DFT results

Q: What does r²SCAN+rVV10 give for Mn3Sb2 [P-4m2]?
A: The cell volume per atom is 25.2 Å³ per atom.

Task: estimate the r2SCAN result for Fe8Al [R-3].
Answer: crystal density 7.36 g/cc, E_hull (compound itself excluded from the hull) 1 meV/atom, cohesive energy per atom 4.64 eV/atom and electronic DOS g(EF) 0.50 per eV per atom

Q: What does r2SCAN give for B2 IrAl [Pm-3m] (-1.5% biaxial strain in the (001) plane, other dimensions held)?
A: The c-axis resistivity scaling figure of merit (ρ0λ) is 20.18 10⁻¹⁶ Ω m², the strain energy Es is 11.62 meV/atom and the average in-plane stress (tensile positive) is -9.329 GPa.

Q: What does GW (G0W0 from PBEsol) give for rorisite (CaFCl) [P4/nmm] (at 6 GPa)?
A: The computed min. direct gap is 8.589 eV.